* Li2PbSiSeS3 (Cm): DFT (r2SCAN) splitting of the top two valence bands 0.18 eV
* TlFeO2Br2 (Pmm2): r2SCAN+U+rVV10 shifted to the HSE06 gap long-wavelength refractive index 2.28, ion-clamped dielectric constant 5.19, index of refraction at 589 nm 2.48, optical birefringence (λ → ∞) 0.172, birefringence at 589 nm 0.200, threshold energy for direct absorption of 1 per micrometer 2.75 eV
* La2YCu2Ga2 (R-3m): DFT (r2SCAN) distance between the nearest copper and gallium atoms 2.53 Å, distance between the nearest yttrium and copper atoms 3.03 Å, distance between the nearest lanthanum and gallium atoms 3.11 Å
* Cs2PdS2 (Cmc21), (110) surface, 10.6 Å film: DFT (PBEsol) calculated band gap 0.59 eV
* Cs3KZn2Sn2 (Pm): DFT (r2SCAN) electron effective mass me* at 10° from a 0.80 m₀, electron mass parallel to the b-axis 0.81 m₀, electron effective mass at 10° from the normal to the ab plane 2.7 m₀
* Ta2V3Fe (R-3m): DFT (r2SCAN) stiffness matrix element C11 328 GPa, stiffness matrix element C12 141 GPa, stiffness matrix element C13 153 GPa, stiffness matrix element C33 321 GPa, stiffness matrix element C44 98.8 GPa, stiffness matrix element C14 8.1 GPa
* monoclinic copper germanium selenide (010) grown on tetragonal MgAs4 (100): r2SCAN+rVV10 with HSE06 band edges barrier height for holes going from Cu2GeSe3 to MgAs4 -0.14 eV, barrier height for electrons going from MgAs4 to Cu2GeSe3 -1.06 eV
* HfTiSSe3 (Pm), +4.5% shear strain between [010] and [100]: rev-vdW-DF2 density of electronic states g(E) within roughly 0.2 eV on either side of the Fermi level 0.183 states/eV per atom, energy difference ΔE with respect to the unstrained lattice 1.972 meV per atom, stress in shear 0.611 GPa
* NdCoAl4 (Pmma): DFT (r2SCAN) formation energy per atom -0.51 eV per atom
* Ca3Ga5 (P21/m), silicon atom occupying a gallium lattice site (site 1 of 3), 1 in 20: WC (remark: doubtful: it includes the strain energy of another functional's geometry) substitution energy E_sub 0.01 eV
* BaPdH6 (R-3m): PBEsol+SOC hole effective mass (harmonic mean over directions) 0.465 m₀, Hill-averaged shear modulus GH 19.24 GPa, VRH Young's modulus 48.35 GPa, elastic modulus C11 64.79 GPa, elastic modulus C12 16.80 GPa
* Na2PdTeO6 (P-31c): DFT (r2SCAN) electron mass m* in the basal (ab) plane 2.4 m₀, electron mass parallel to the c-axis 3.0 m₀
* Ca3(PO4)2 (R-3m): DFT (r2SCAN) distance between the nearest phosphorus and oxygen atoms 1.52 Å, distance between the nearest calcium and oxygen atoms 2.24 Å
* Ba3Ti2O7 (Fmm2): GW (G0W0 from r2SCAN) calculated band gap 4.18 eV
* CrMn2I6 (C2/m): B1WC calculated band gap 1.63 eV
* ordered Zr0.5Ti0.5Zn2 (Pmmm): DFT (r2SCAN) ωp 3.55 eV, Fermi velocity vF (rms) 3.49 ×10⁵ m/s, λ × ρ0 14.3 ×10⁻¹⁶ Ω m², minimum plasma energy ħω_p 2.06 eV, largest principal plasma frequency 5.39 eV, ρλ product along the best axis 6.34 ×10⁻¹⁶ Ω m²
* YRu2Ga2C (P4/mmm), on the lattice of YFe2Ga2C: hybrid DFT (HSE06) lowest optical phonon frequency at Γ (imaginary shown as negative) 88.25 cm-1
* Ba2NH (R-3m), sodium atom occupying a barium lattice site: r2SCAN with HSE06 band edges (remark: further charges may be stable) ZPL (e⁻ capture at q = 0) 1.23 eV, structural relaxation energy after a defect of charge 0 captures an electron 1.31 eV
* SrAs (P-62m): r2SCAN+rVV10 electron density-of-states effective mass 0.45 m₀, 300 K effective density of conduction-band states NC 7.5e+18 per cm³, energy offset of the second conduction band from the first 0.39 eV, mh* 0.64 m₀, effective hole mass for density of states calculations 1.0 m₀, hole effective density of states (Nv) at 300 K 2.5e+19 per cm³
* SrPtIn2 (Cmcm): DFT (r2SCAN) thermal pressure slope ∂Pth/∂T along a at 300 K 3.1 MPa/K, ∂Pb/∂T at constant strain at 300 K 2.3 MPa/K, thermal pressure coefficient along the c axis at 300 K 2.8 MPa/K
* VIrAl2 (Fm-3m), Mössbauer hyperfine parameters of 193Ir: DFT (r2SCAN) iridium isomer shift referenced to metallic iridium 0.23 mm/s, quadrupole splitting ΔEQ of Ir 0.00 mm/s
* Zr3BN (Cmcm): DFT (r2SCAN) Zr 4d PDOS at EF (states/eV/Zr atom) 0.71, B 2p PDOS at EF (states/eV/B atom) 0.27, N 2p PDOS at EF (states/eV/N atom) 0.055
* Fe3Sn (Pm-3m): DFT (r2SCAN) volumetric mass density 8.49 g cm⁻³, energy relative to the most stable decomposition products 92 meV per atom, crystal binding energy relative to isolated atoms 4.22 eV per atom, DOS at the Fermi level 0.39 per eV per atom
* MgSeO4 (Cmcm), Cr on Mg's site: r2SCAN with HSE06 band edges (remark: further charges may be stable) (-2/-4) thermodynamic transition level above the valence band edge 4.99 eV
* AgInGeS4 (I-4), mobile holes (h⁺): r2SCAN+SOC maximum power factor divided by relaxation time at 300 K 25 ×10¹⁰ W/(m K² s), maximum power factor divided by relaxation time at 600 K 35 ×10¹⁰ W/(m K² s), maximum power factor divided by relaxation time at 900 K 37 ×10¹⁰ W/(m K² s)
* La3Pt2AuIn3 (P-62m): DFT (r2SCAN) ωp 3.23 eV, Fermi velocity vF (rms) 4.38 ×10⁵ m/s, λ × ρ0 22.9 ×10⁻¹⁶ Ω m², minimum plasma energy ħω_p 2.15 eV, largest principal plasma frequency 4.70 eV, ρλ product along the best axis 11.1 ×10⁻¹⁶ Ω m²
* Sc3PdSe (Cmcm): DFT (r2SCAN) stiffness matrix element C11 138 GPa, stiffness matrix element C12 63.7 GPa, stiffness matrix element C13 47.4 GPa, stiffness matrix element C22 108 GPa, stiffness matrix element C23 71.0 GPa, stiffness matrix element C33 135 GPa
* (102)-oriented TiW7 surface (P4/mmm): DFT (r2SCAN) surface energy σ 3.67 J m-2
* NaYS2 (R-3m): DFT (r2SCAN) Fröhlich coupling constant α for electrons 1.88, electron polaron stabilization energy 77 meV, e⁻ polaron eff. mass 0.84 m₀, Fröhlich electron-phonon coupling parameter for holes 2.25, binding energy of the hole polaron 92 meV, effective mass of the hole polaron 1.5 m₀
* SrSnF6 (Fm-3m), interstitial F, in the growth that favours it most: r2SCAN with HSE06 band edges defect formation energy E^f for a mid-gap Fermi level 0.79 eV
* Ca2Au5Zn4 (Immm): DFT (r2SCAN) imaginary part of the dielectric constant due to interband transitions at 0.5 eV 101, imaginary part of the dielectric constant due to interband transitions at 0.75 eV 68, imaginary part of the dielectric constant due to interband transitions at 1 eV 35, imaginary part of the dielectric constant due to interband transitions at 1.25 eV 28, imaginary part of the dielectric constant due to interband transitions at 1.5 eV 19, imaginary part of the dielectric constant due to interband transitions at 2 eV 10
* AgMnTe2 (Ibam): r2SCAN+rVV10 worst-axis ρ0λ 51.5 ×10⁻¹⁶ Ω m², spin polarisation of the current 100 %